* intermetallic CeSn3 (space group Pm-3m, No. 221): optB88-vdW (remark: in its own antiferromagnetic order) total magnetic moment 0.00 μB per formula unit
* BiCdO2Cl (space group P4mm, No. 99): HSE06+D3 total spin moment 0.00 μB per formula unit
* Ba2BiFeS5 (space group Pnma): r²SCANh (remark: in its own antiferromagnetic order) magnetic moment 0.00 μB/formula unit
* CdZn3Te4 (space group P-4m2): DFT-r2SCAN magnetic moment 0.00 μB/formula unit
* intermetallic FeCoPtNi (space group Pmmm, No. 47): DFT-PBE total spin moment 5.67 μB/formula unit
* cesium potassium nickel fluoride (Cs2KNi3F9) (space group P63/mmc, No. 194): PBE+U net moment 0.00 μB/formula unit
* calcium silver tantalum oxide (CaAg3Ta11O30) (space group R3, No. 146): DFT-r2SCAN net magnetic moment 0.00 μB per formula unit
* SrCu3Ga2 (space group Cmmm): DFT-r2SCAN magnetic moment 0.00 μB per formula unit
* cobalt technetium fluoride (CoTcF6) (space group R-3, No. 148): DFT-r2SCAN net magnetic moment 0.00 μB/formula unit
* LaSi3N5 (space group P212121, No. 19): r²SCAN+rVV10 total magnetic moment per formula unit 0.00 μB
* scandium niobium oxide (Sc6NbO12) (space group R-3, No. 148): DFT-r2SCAN net magnetic moment 1.00 μB per formula unit
* hafnium zirconium vanadium nitride (HfZr2VN4) (space group Cm, No. 8): HISS net magnetic moment 0.00 μB/formula unit